Simulation summary

r²SCAN gives Cu2Al2O5 (space group P2/c) a volume per atom of 9.5 Å³ per atom.